Within r2SCAN+U, the (110) surface of Y2VO5 in C2/c (ending in O over VO, from the bulk band edges) is found to have a CBM depth below vacuum of 3.31 eV.